formula & symmetry & case & theory & remark & result \\
\hline
melt-quenched amorphous C$_{43}$Si$_{36}$H$_{21}$ (density 2.476 g/cm³) & - & - & r2SCAN+rVV10 & a learned potential made the glass; this method failed its lab check; its conductivities tend to be low & κ$_{AF}$ at 300 K 1.14 W/(m K); heat diffusivity at 300 K 0.569 mm²/s \\
Y$_3$Ge$_4$(001) grown on GeSb$_2$Te$_4$(0001) & - & - & r2SCAN+rVV10 & - & shortest interatomic distance across the interface 2.81 Å \\
Sr2DyBiO6 & R-3 & - & DFT-r2SCAN & - & electron DOS effective mass 1.3 m_0; effective density of states at the conduction band edge at 300 K 3.9e+19 cm^-3; spacing of the two lowest CBs 3.14 eV \\
CrNbSe$_4$S & P2$_1$/m & at 600 K & r2SCAN+rVV10 & - & median mean free path Λ of thermal energy carriers 17 nm; median heat-carrier speed 1.9 km s⁻¹; median phonon lifetime (heat-carrying modes) 8.5 ps \\
Li$_{16}$Cu$_5$Al$_{11}$ & F$\bar{4}$3m & - & DFT-r2SCAN & - & optical transmission window width above the lowest-energy plasmon 0.00 eV; width of the spectral range with hyperbolic behavior 0.00 eV; metric chroma (C*) 47; L* value 63; a* (CIE 1976 L*a*b*) 45; color coordinate b* -15 \\
MoCoB & Pnma & - & DFT-r2SCAN & - & shear modulus of elasticity 195 GPa; modulus of elasticity 489 GPa; Poisson's ratio 0.25; density 9.11 g/cm^3; K 329 GPa; universal anisotropy index A^U 0.20 \\
Cs$_2$LiNd(BO$_3$)$_2$ & Pbcm & - & DFT-r2SCAN & - & u$_{rms}$(O) along a at 298 K 0.100 Å; rms displacement of O along the b axis at 298 K 0.123 Å; rms thermal displacement of O atoms parallel to c at 298 K 0.124 Å \\
TaMnAl$_2$ & P4/mmm & on the lattice of VMnAl2 & DFT-r2SCAN & - & density of states within about 0.2 eV of the Fermi energy 0.465 states/eV per atom; degree of spin polarisation around E$_F$ -14.24 %; largest local spin magnetic moment μ$_{spin}$ 2.924 μB \\
LuPd(111) grown on SrCaGe(001) & - & - & r2SCAN+rVV10 & - & shortest interatomic distance across the interface 2.84 Å; interface dipole potential 1.47 eV \\
SbSeO & I4/mmm & - & DFT-r2SCAN & doubtful: the gap is so narrow that the bands may be crossed or inverted & calculated band gap 0.14 eV \\
Ba$_3$Ti$_2$O$_7$ & Imm2 & -2% biaxial strain in the (010) plane & SG4 & - & calculated band gap 1.97 eV \\
rock-salt CaS & Fm-3m & F on S's site & r2SCAN with HSE06 band edges & - & trap level E$_t$ − E$_v$ (+1/0) 3.37 eV; trap depth E$_c$ − E$_t$ (+1/0) 0.05 eV \\
Ca6NiN5 & P63/mcm & - & DFT-r2SCAN & - & shear modulus of elasticity 36.1 GPa; modulus of elasticity 94.8 GPa; Poisson's ratio 0.31; density 3.05 g/cm^3; K 84.6 GPa; universal anisotropy index A^U 0.47 \\
RbSn$_3$ & P6$_3$/mmc & - & r2SCAN, harmonic & - & ω$_{max}$ (r2SCAN) 163 cm-1; minimum r2SCAN phonon frequency at cell-doubling zone-boundary points (negative if imaginary) 13 cm-1; ratio of the frequencies just above and just below the lowest phonon gap in r2SCAN (1 for a gapless spectrum) 1.17; r2SCAN rms vibrational amplitude of Sn per Cartesian direction at 0 K 0.0505 Å; tin phonon band centre ω$_{av}$ (r2SCAN) 77 cm-1; r²SCAN average force constant of tin 53 N/m \\
Li$_3$Bi$_2$ScS$_6$ & C2/m & - & DFT-r2SCAN & - & electron band mass 0.49 m_0 \\
SrZn2N2 & P-3m1 & - & DFT-r2SCAN & - & average volume per atom 13.4 Å^3/atom \\